{"formula": "Zr2PdNi2", "case": "(100) film, about 10 Å thick (on the ordered crystal's own axes), with Fe for the outermost Ni", "xc": "GGA-PBEsol", "work function [eV]": 3.77}
{"formula": "(101)-oriented tetragonal LaRhGe₃ surface", "sg": "I4mm", "case": "top layer La, then Ge", "xc": "r²SCAN", "work function [eV]": 2.25}